Sc4TiCd5 (P4/mmm, #123); HSE06 (remark: another spin order may be lower); total magnetic moment per formula unit: 1.41 μB
LiPdAlSi (F-43m, #216); r2SCAN; total spin moment: 0.00 μB per formula unit
ZrFeCo (Imma); r2SCAN; total spin moment: 2.80 μB/formula unit
CrVPt2Cd2 (Cm, #8); PBE; net magnetic moment: 0.00 μB per formula unit
Ni5Ag3 (Fmmm, #69); PBEsol (remark: another spin order may be lower); magnetic moment per formula unit: 2.15 μB
Y2TiN2 (Pnma, #62); r2SCAN; magnetic moment per formula unit: 0.00 μB
Mn2GeSe4 (P-42m, #111); r2SCAN; magnetic moment: 0.00 μB/formula unit
ScInGaTiO6 (R3, #146); HSE06 (remark: another spin order may be lower); magnetic moment: 1.0 μB per formula unit
Fe3Ga2 (R-3m); r2SCAN; magnetic moment: 6.53 μB/formula unit
PaSn2O4Cl (P4/mmm, #123); r2SCAN; net moment: 0.00 μB/formula unit
FeInHf2O6 (Pca21, #29); r²SCAN+U; magnetic moment: 0.00 μB per formula unit
GeMoO4 (I41md, #109); r²SCAN+U; total spin moment per formula unit: 2.00 μB